First-principles data

[PBE+D3(BJ)] Ta3ReS4Te4 (Pm): unit cell volume = 258.9 Å³, number of atoms in the cell = 12
[DFT-PBEsol] La2Ni4CoSi3 (P-4m2): unit cell volume = 155.6 Å³, number of atoms in the cell = 10
[DFT-r2SCAN] Ti₃Ta₂C₄ (P3̄m1, trigonal): unit cell volume (Z = 1) = 102.4 Å³
[DFT (LDA)] ZrPdSi (P6̄m2, hexagonal): unit cell volume (Z = 1) = 48.07 Å³
[PET-OMat-S (machine-learned potential)] WCrN₂ (P3m1, trigonal): unit cell volume = 74.97 Å³, number of atoms in the cell = 8
[DFT-r2SCAN] manganese mononitride (MnN) (P6̄2m, hexagonal): unit cell volume (Z = 3) = 57.02 Å³
[DFT-r2SCAN] Cd2GeO4 (R-3): unit cell volume (hexagonal axes, Z = 18) = 1875 Å³, volume per atom = 14.88 Å³
[optPBE-vdW] Mg₃La (I4/mmm, tetragonal): unit cell volume (16 atoms) = 437.9 Å³
[DFT-PBE] RbAlSiO₄ (P6₃, hexagonal): unit cell volume (Z = 2) = 219.4 Å³
[DFT-PBEsol] MgAl₂CGe (P3m1, trigonal): unit cell volume = 77.05 Å³, number of atoms in the cell = 5, volume per atom = 15.41 Å³
[r2SCAN+U] RbMnF4 (P4/mmm): unit cell volume = 96.54 Å³, number of formula units Z = 1, volume per atom = 16.09 Å³
[DFT (LDA)] W₂Si (P3̄1m, trigonal): unit cell volume (9 atoms) = 155.2 Å³, volume per atom = 17.25 Å³
[DFT-r2SCAN] V₃SiC (Cmcm, orthorhombic): unit cell volume (Z = 4) = 229.0 Å³
[r2SCAN+SOC] ZrRh (Pnma): unit cell volume = 144.7 Å³, number of atoms in the cell = 8, volume per atom = 18.09 Å³
[DFT-PBE] MnP-type palladium monogermanide (Pnma, orthorhombic): unit cell volume = 132.3 Å³, number of formula units Z = 4, volume per atom = 16.54 Å³
[DFT-PBE] Mg₂SiS₄ (I4̄, tetragonal): unit cell volume = 318.8 Å³, number of atoms in the cell = 14
[DFT (LDA)] CdInSbS (R3m): unit cell volume (hexagonal axes) = 348.9 Å³, number of formula units Z = 3
[DFT-HSE06] Sc5AsP3 (Cm): unit cell volume (Z = 2) = 369.9 Å³
[DFT-r2SCAN] CdPbF₆ (R3̄, rhombohedral): unit cell volume (hexagonal axes) = 374.6 Å³, number of atoms in the cell = 24
[MACE-MPA-0 (machine-learned potential)] Hf3P (I-4): unit cell volume (Z = 8) = 609.3 Å³
[DFT-r2SCAN] Ni₃GaO₇ (P1̄, triclinic): unit cell volume = 222.2 Å³, number of formula units Z = 2, volume per atom = 10.10 Å³
[DFT-r2SCAN] Co₂Ni (Cmcm, orthorhombic): unit cell volume = 127.1 Å³, number of formula units Z = 4
[DFT (LDA)] SbNbSe₄ (Cmmm, orthorhombic): unit cell volume = 307.1 Å³, number of atoms in the cell = 12
[DFT-PBEsol] HfZr₂CrF₁₂ (R3̄m, rhombohedral): unit cell volume (hexagonal axes) = 858.3 Å³, number of atoms in the cell = 48